- KCoB4O6F3 (P2_1/c): r2SCAN+U mean Bader basin volume V_Bader of K 19.7 Å^3, mean Bader basin volume V_Bader of Co 8.9 Å^3, mean Bader basin volume V_Bader of B 1.2 Å^3, mean Bader basin volume V_Bader of O 12.3 Å^3, mean Bader basin volume V_Bader of F 14.4 Å^3
- CdMnI4 (C2/m): r2SCAN+U+rVV10 magnetic moment 0.00 μ_B/atom
- W2IrNi (Pmm2), -3% strain applied along the [100] axis: HSE average volume per atom 13.7 A^3/atom
- LuNi4Sn (F-43m): r²SCAN formation energy -0.36 eV per atom
- Ga8SbAs7 (F-43m), hole transport: r2SCAN + SOC (remark: The undoped crystal's own electrons and holes change the coefficient by 10 μV/K or more up to 10¹⁸ per cm³ at 600 K and up to 10¹⁹ at 900 K, and the second set's often at heavier doping and lower temperature too. Those values, of which some even have their sign reversed, hang on the gap, and on giving electrons and holes the same relaxation time. r2SCAN usually makes a gap too narrow. HSE06 gives these bands a gap of 0.83 eV) Seebeck coefficient α for a doping density of 1e+18/cm³ at 900 K -10 μV K⁻¹, Seebeck coefficient α for a doping density of 1e+19/cm³ at 900 K 372 μV K⁻¹, Seebeck coefficient α for a doping density of 1e+20/cm³ at 900 K 221 μV K⁻¹, Seebeck coefficient α for a doping density of 1e+21/cm³ at 900 K 92 μV K⁻¹
- FeAsO4 (P-1), at 600 K: r2SCAN+U median group velocity vg of the heat carriers in the direction of maximum thermal conductivity 2.2 km s⁻¹, median phonon lifetime (heat-carrying modes, κ_max direction) 6.2 ps
- TaFePt2 (I4/mmm): r²SCAN lattice parameter a 3.878 Å, c-axis length 7.913 Å
- Sc3In3ZrSe8 (R-3m), V_In center, under the most favorable growth conditions for the defect: r2SCAN+rVV10 with HSE06 band edges (remark: Its formation energy is below zero at every Fermi level, so either the crystal takes up this defect in bulk, or a competing phase that would limit it isn't listed) formation energy E_f of the defect with charge 0 for a Fermi level at the top of the valence band -0.13 eV, formation energy E_f of the defect with charge -1 for a Fermi level at the top of the valence band -0.12 eV
- Rb3Sc2UTe6 (C2/m): r2SCAN+rVV10 occupied U 5f band centre relative to the VBM -0.19 eV, number of electrons in occupied 5s states per Te atom 1.7, occupied Te 5s band centre relative to the VBM -11.22 eV, number of electrons in occupied 5p states per Te atom 4.8, occupied Te 5p band centre relative to the VBM -2.85 eV
- Rb2BePo2 (Ibam): r2SCAN+rVV10 effective hole mass along the crystallographic c axis 0.83 m_0, mh* along b 2.3 m_0, a-axis hole effective mass 2.4 m_0
- AgAl3As2Se2 (P-4m2), C_As center, under the most favorable growth conditions for the defect: r2SCAN with HSE06 band edges formation energy with the Fermi level at midgap 1.53 eV
- Mn3FeAl4 (P4/mmm): r²SCAN d ln μ/d ln V of the magnetic moment μ 1.02, inverse volume compressibility 105 GPa
- KGaO2 (Pbca): r2SCAN + SOC SOC-corrected r2SCAN band gap 3.91 eV
- SrCa2S3 (P-3m1): GGA-PBEsol me* 0.40 m_0
- W2OF8 (P1): r2SCAN+U+rVV10 frequency of the highest phonon mode 974 cm^-1, highest zone-center longitudinal optical phonon frequency 974 cm^-1, average phonon wavenumber 316 cm^-1, first-moment Debye temperature 606 K, largest phonon band gap 142 cm^-1, vibrational energy at 0 K 58.8 meV atom⁻¹
- Hf2Rh3Al9 (C2/c): r²SCAN number of electrons in occupied 5d states per Hf atom 3.2, barycentre of the filled part of the Hf 5d band referenced to the Fermi energy -2.71 eV, number of electrons in occupied 4d states per Rh atom 8.5, barycentre of the filled part of the Rh 4d band referenced to the Fermi energy -3.78 eV, number of electrons in occupied 3p states per Al atom 2.2, barycentre of the filled part of the Al 3p band referenced to the Fermi energy -4.24 eV